Simulation summary

We ran r2SCAN on tetragonal Cu2 O4 Sc1 in I41/a and found that its G is 77.2 GPa, its Young's modulus of elasticity is 204 GPa, its Poisson ratio is 0.32, its theoretical density is 5.67 g/cm3, its bulk modulus (K) is 186 GPa and its Ranganathan–Ostoja-Starzewski anisotropy index is 0.50. When monoclinic H2 Mn1 Se2 in C2/m is calculated with r2SCAN+rVV10, the PDOS(EF) of manganese 3d orbitals per eV per atom of Mn is 0.11, the PDOS(EF) of hydrogen 1s orbitals per eV per atom of H is 0.001 and the PDOS(EF) of selenium 4p orbitals per eV per atom of Se is 0.16. When rhombohedral Cu2 Nb1 O6 V1 in R3 (-4.5% strain along [0001], no Poisson relaxation) is calculated with PBEsol (remark: doubtful), the conduction-band effective mass is 1.78 m_e. When cubic Fe1 Rh2 Tm1 in Fm-3m (double counting: fixed, bands: pbesol, kelvin: 600) is calculated with PBEsol+DMFT at 600 K with a fixed double counting (remark: 4f levels left out; 4f moments left out), the relative DMFT spectral weight of the magnetic ions at the poorer gap edge (taken as 0 for no gap or a gap set by a wide band) is 0.00 % and the mean persistent Fe moment (DMFT) is 3.00 Bohr magnetons. We ran r2SCAN on orthorhombic Au4 Mg1 Pd3 in C222 and found that its PDOS(EF) of palladium 4d orbitals per eV per atom of Pd is 0.33 and its PDOS(EF) of gold 5d orbitals per eV per atom of Au is 0.10. We ran r2SCAN on tetragonal La2 Ni1 Pt3 Si4 in P-4m2 and found that its formation energy per atom is -1.09 eV/atom. When positive charge carriers (holes) in orthorhombic B1 O2 Se1 Y1 in Cmc21 is calculated with HSE06 with spin–orbit coupling, the maximum PF/τ at 300 K is 6.9 ×10¹⁰ W/(m K² s), the maximum PF/τ at 600 K is 13 ×10¹⁰ W/(m K² s) and the maximum PF/τ at 900 K is 18 ×10¹⁰ W/(m K² s). We ran r2SCAN+rVV10 on Ge2O3(SO4) in Pmn21 and found that its pressure derivative of the band gap is 20.7 meV/GPa, its calculated ∂Eg/∂(ln V) is -0.29 eV, its calculated direct band gap deformation potential ∂Eg,dir/∂ln V is 0.78 eV and its bulk modulus (K) is 14.0 GPa. When trigonal Bi2 In1 K3 S6 in P-3m1 is calculated with r2SCAN+rVV10, the theoretical density is 4.54 g/cm3, the formation energy with respect to competing phases is 14 meV/atom and the cohesive energy (E_coh) is 3.42 eV/atom. We ran r2SCAN on tetragonal Cu1 In3 Pd4 in P4/mmm and found that its interband imaginary permittivity ε″ at 0.5 eV is 26, its interband imaginary permittivity ε″ at 0.75 eV is 56, its interband imaginary permittivity ε″ at 1 eV is 19, its interband imaginary permittivity ε″ at 1.25 eV is 17, its interband imaginary permittivity ε″ at 1.5 eV is 12 and its interband imaginary permittivity ε″ at 2 eV is 7.5. When monoclinic Sc2 Y1 in C2/m is calculated with r2SCAN, the PDOS(EF) of yttrium 4d orbitals per eV per atom of Y is 0.55 and the PDOS(EF) of scandium 3d orbitals per eV per atom of Sc is 0.71. We ran r2SCAN on tetragonal As4 La2 Mn1 Pd3 in P-4m2 and found that its largest magnetic moment from the spin density integrated over an atomic sphere is 3.90 Bohr magnetons. When orthorhombic Ir2 Ni1 Si2 Y1 in Imma is calculated with r2SCAN, the formation energy per atom is -0.97 eV/atom. When monoclinic Bi4 Pa1 Sc1 Sr2 in P2/m is calculated with r2SCAN+rVV10, the conduction-band density-of-states effective mass is 1.4 m_e, the CB effective density of states at 300 K is 4.3e+19 cm^-3, the splitting between the lowest and second-lowest conduction bands is 0.00 eV, the effective hole mass is 0.73 m_e, the mdh* is 1.4 m_e and the valence band effective density of states Nv at 300 K is 4.1e+19 cm^-3. When cubic Ag2 Ca1 Sn1 in Fm-3m is calculated with r2SCAN, the bare intraband plasma frequency ħω_p is 4.84 eV, the first (lowest) plasmon energy is 11.60 eV, the localized surface plasmon resonance quality factor −ε1/ε2 at 633 nm is 0.01, the solar absorptivity of the opaque material is 38 %, the light transmittance τv of a 10 nm layer is 16 % and the mean interband ε″ (800–2500 nm) is 21. We ran r2SCAN+rVV10 on hexagonal C1 N3 Ta1 in P63/m and found that its calculated minimum direct band gap is 1.87 eV. When orthorhombic Ge2 Rh3 in Cmcm is calculated with r2SCAN, the reflectivity at 450 nm is 49 %, the reflectivity at 550 nm is 52 %, the reflectivity at 633 nm is 52 % and the reflectivity at 650 nm is 52 %. When triclinic C7H6O4 in P-1 is calculated with r2SCAN+rVV10, the valence-band separation Ev1 − Ev2 is 0.07 eV. We ran HSE06 on layered double perovskite La2CuSnO6 and found that its calculated bandgap is 3.30 eV. We ran r2SCAN+rVV10 on trigonal Ac1 Br1 H2 in P-3m1 and found that its Ac–H nearest-neighbor distance is 2.45 angstrom and its H–Br nearest-neighbor distance is 3.13 angstrom. We ran r2SCAN+U and HSE06 on orthorhombic Ba1 Fe1 O10 Si4 in P21212 and found that its low-frequency dielectric constant is 7.5. When amorphous Si68P20K12 oxide is calculated with r2SCAN+rVV10 (remark: a learned potential made the glass), the average BEC of K is 1.20 e, the average BEC of O is -1.56 e, the average BEC of P is 3.32 e and the average BEC of Si is 3.21 e. When tetragonal Mn1 N1 Ni2 Pd1 in P4/mmm is calculated with r2SCAN, the magnetic moment is 0.99 μ_B/atom. We ran r2SCAN on Ba2Ag5Zn4 in C2/m and found that its bare intraband plasma frequency ħω_p is 3.29 eV, its lowest unscreened intraband plasma energy over electric-field directions is 2.67 eV, its first (lowest) plasmon energy is 7.76 eV, its localized surface plasmon resonance quality factor −ε1/ε2 at 633 nm is 0.71, its solar absorptivity of the opaque material is 33 % and its light transmittance τv of a 10 nm layer is 33 %.